Ni (Fm-3m) by DFT-PBEsol -> unit cell volume 41.47 Å³, number of atoms in the cell 4
CuGe2As3 (Imm2) by DFT-r2SCAN -> unit cell volume (Z = 2) 264.1 Å³, volume per atom 22.01 Å³
In3Sc2N5 (R-3m, no. 166) by DFT-PBE -> cell volume (hexagonal axes, 30 atoms) 373.0 Å³
Ca3TeSe2 (P-3m1, no. 164) by r2SCAN+rVV10 -> unit-cell volume (Z = 1) 166.4 Å³, volume per atom 27.74 Å³
NaV3O5 (Cmcm, no. 63) by DFT-r2SCAN -> conventional cell volume (36 atoms) 365.0 Å³
ZnSe (R3m) by SevenNet-0 (machine-learned potential) -> cell volume V (hexagonal axes) 852.0 Å³, number of formula units Z 18, volume per atom 23.67 Å³
A15 Mo3Ga (Pm-3n) by optB88-vdW -> unit cell volume 122.5 Å³, number of formula units Z 2, volume per atom 15.31 Å³
Sn8Ge7Si (P3m1) by PET-OMat-S (machine-learned potential) -> cell volume 478.7 Å³, number of formula units Z 1